Cd5HgSe5Te in Cm
functional: GGA-PBEsol
unit-cell volume (Z = 2): 703.2 Å³

VPt3 in Pm-3m
functional: MACE-MPA-0 (machine-learned potential)
unit-cell volume (Z = 1): 60.43 Å³

NbO6SnTa in Cm
functional: r²SCAN+rVV10
unit-cell volume (Z = 2): 260.8 Å³

2H-silver aluminate
functional: GGA-PBE
unit-cell volume: 91.04 Å³
number of formula units Z: 2
volume per atom: 11.38 Å³

InMg2N in P-3m1
functional: r²SCAN
unit-cell volume: 129.6 Å³
number of atoms in the cell: 8
volume per atom: 16.20 Å³

ordered La2Pt2Mg0.5Cd0.5 in C2/m
functional: r²SCAN+SOC
unit-cell volume (20 atoms): 478.5 Å³
volume per atom: 23.93 Å³

CrGe2LiO6 pyroxene
functional: r²SCAN+rVV10
unit-cell volume: 427.6 Å³
number of formula units Z: 4
volume per atom: 10.69 Å³

ilmenite-type zinc metatitanate in R-3
functional: PET-OMat-S (machine-learned potential)
unit-cell volume (hexagonal axes, Z = 6): 321.0 Å³